Simulation summary

Q: What does hybrid DFT (HSE06) give for KPO3 [Pnma]?
A: The calculated band-gap energy is 6.69 eV.